DFT results

Task: estimate the r²SCAN result for USb2O6 (C2/m, no. 12).
Answer: volume of the unit cell (Z = 2) 275.6 Å³ and volume per atom 15.31 Å³

Task: estimate the r²SCAN result for Ta2N (P-3m1, no. 164).
Answer: cell volume (Z = 1) 40.19 Å³ and volume per atom 13.40 Å³

Task: estimate the r²SCAN+SOC result for Hf3Pd2Pb3 (P-62m, no. 189).
Answer: unit cell volume 168.7 Å³ and number of atoms in the cell 8

Task: estimate the r²SCAN+SOC result for Ag2CuAl6 (P-3m1, no. 164).
Answer: unit cell volume 157.4 Å³, number of formula units Z 1 and volume per atom 17.49 Å³

Task: estimate the r²SCAN+D3(BJ)-ATM result for ZrPtSSe3 (Pm).
Answer: unit-cell volume 136.4 Å³, number of atoms in the cell 6 and volume per atom 22.73 Å³

Task: estimate the TM result for D03 Fe3Si.
Answer: conventional cell volume (Z = 4) 170.6 Å³

Task: estimate the PET-OMAD-S (machine-learned potential) result for Li2YLuPt2Ge2 (P-4m2).
Answer: volume of the unit cell (Z = 1) 133.0 Å³

Q: What does HSE06 give for La2CuAsS5 (Ima2, no. 46)?
A: The unit cell volume is 760.3 Å³, the number of formula units Z is 4 and the volume per atom is 21.12 Å³.